{"formula": "tetragonal Re₃P", "sg": "I4̄2m", "xc": "PET-OMat-S (machine-learned potential)", "lowest ω_opt(Γ) (< 0 if imaginary) [cm^-1]": 17.37}
{"formula": "orthorhombic LuMn₄Si₂", "sg": "Cmmm", "case": "double counting: fixed, kelvin: 600", "xc": "PBEsol+DMFT at 600 K with a fixed double counting", "percentage of magnetic-ion-derived states at the poorer edge of the DMFT gap Eg, reported as 0 if Eg is zero or set by a wide band [%]": 0.0}
{"formula": "RhCuAl", "sg": "F-43m", "xc": "r²SCAN", "atomic volume [Å3/atom]": 15.0}
{"formula": "MgBe4S5", "sg": "I-4", "xc": "r²SCAN", "density ρ [g/cm³]": 2.31, "ΔE vs. competing phases [meV/atom]": 49, "atomisation energy per atom [eV per atom]": 4.43}
{"formula": "tetragonal PbZn₂S₂Se", "sg": "I4̄m2", "xc": "GGA-PBEsol", "remark": "doubtful", "me* [m0]": 0.55}
{"formula": "cubic HfVF₆", "sg": "Fm3̄m", "xc": "r²SCAN+U", "maximum local magnetic moment [μB]": 2.27, "spontaneous magnetization [T]": 0.00, "energy gain of the FM state over the most stable alternative spin configuration [meV per magnetic atom]": -2}
{"formula": "rhombohedral ordered Sc₀.₅In₀.₅N", "sg": "R3̄m", "xc": "GGA-PBE", "me* [m0]": 0.71}
{"formula": "monoclinic CaFeO(AsO₄)", "sg": "C2/c", "xc": "a test of r²SCAN's magnetic order (no splitting calculated)", "HSE06-calculated average altermagnetic (AM) splitting of opposite-spin bands [eV]": 0.000}